triclinic C11H18EuI2N4O3 (No. 2); r²SCAN+rVV10; zz component of the Eu electric-field-gradient tensor in its principal axis system -12.0 ×10²¹ V/m²; EFG asymmetry (Eu) 0.72; magnitude of CQ(Eu) 262 MHz; highest Eu NQR frequency 72.6 MHz
rhombohedral potassium yttrium zirconium selenide (K3Y3ZrSe8) (No. 166); r²SCAN+rVV10; mean Bader charge on potassium atoms 0.81 e; mean Bader charge on yttrium atoms 1.97 e; mean Bader charge on zirconium atoms 2.10 e; mean Bader charge on selenium atoms -1.30 e
monoclinic Cu2CdGeTeS3 (No. 8), holes; HSE06 with spin–orbit coupling; (PF/τ)_max (300 K) 15 ×10¹⁰ W/(m K² s); (PF/τ)_max (600 K) 38 ×10¹⁰ W/(m K² s); (PF/τ)_max (900 K) 61 ×10¹⁰ W/(m K² s)
AgInTeSe (Cc), Fe on In's site, in the growth that favours it most; r²SCAN+rVV10 with HSE06 band edges; formation energy in the 0 charge state with the Fermi level at the valence band maximum 0.49 eV; formation energy in the -1 charge state with the Fermi level at the valence band maximum 1.26 eV; formation energy in the -2 charge state with the Fermi level at the valence band maximum 3.12 eV
orthorhombic LaPS (No. 62), S vacancy defect (Vac_S), 4c site (0.01, 0.25, 0.31); DD-RSH-CAM; ε(+2/+1) − Ev 0.68 eV; Ec − ε(+2/+1) 0.07 eV; ε(+1/0) − Ev 0.74 eV; Ec − ε(+1/0) 0.02 eV
cubic vanadium phosphide (V3P) (No. 223); AM05 (remark: doubtful: the average over energy may be far from the value at the Fermi level itself, and can even change the other way); D(E) averaged from about 0.2 eV below to about 0.2 eV above EF 0.672 states/eV per atom
hexagonal magnesium aluminum silicide (Mg14AlSi) (No. 187); DFT (r2SCAN); mean Bader charge on aluminum atoms -3.55 e; mean Bader charge on silicon atoms -2.90 e
rhombohedral tantalum vanadium silicide (Ta2V3Si) (No. 166); DFT (r2SCAN); zz component of the Ta electric-field-gradient tensor in its principal axis system -8.22 ×10²¹ V/m²; EFG asymmetry (Ta) 0.00; magnitude of CQ(Ta) 630 MHz; highest Ta NQR frequency 135 MHz; zz component of the V electric-field-gradient tensor in its principal axis system 1.59 ×10²¹ V/m²; EFG asymmetry (V) 0.06
FeRh2In (P4/mmm), -4.5% uniaxial strain along [100]; r²SCAN+rVV10; volume per atom 14.6 Å³ per atom
wurtzite-derived cadmium germanium nitride, 300 K; DFT (r2SCAN); lattice thermal conductivity along the a axis 24 W/mK; lattice thermal conductivity κl in the b direction 28 W/mK; LTC along the c-axis 27 W/mK
tetragonal Sc3Ni2Zn intermetallic (No. 123); hybrid DFT (HSE06); lowest zone-center optical phonon frequency (negative if imaginary) 90.27 cm⁻¹
hexagonal FeGeN2 (No. 194); DFT (r2SCAN); lowest zone-center optical phonon frequency (negative if imaginary) 74.01 cm⁻¹
tetragonal aluminum thiophosphate (No. 112), substitutional F on the S site (F_S), under the most favorable growth conditions for the defect; r²SCAN+rVV10 with HSE06 band edges; formation energy in the +1 charge state with the Fermi level at the valence band maximum 1.14 eV; formation energy in the 0 charge state with the Fermi level at the valence band maximum 1.91 eV; formation energy in the -1 charge state with the Fermi level at the valence band maximum 3.85 eV
triclinic Cu4P3S4 (No. 2); PET-OMAD-S (machine-learned potential); modulus of rigidity (Hill average) 28.03 GPa; E_VRH 71.31 GPa; VRH Poisson's ratio 0.272; longitudinal acoustic velocity (polycrystalline average) 4.701 km s⁻¹; aggregate shear-wave velocity VS 2.631 km s⁻¹; θD^el 334.4 K
CdZn3O4 (P3m1), (10-10) surface; DFT (r2SCAN); γ_surf 0.94 J m⁻²
Sc4MgAg (P4/mmm); DFT (r2SCAN); E_f -0.09 eV per atom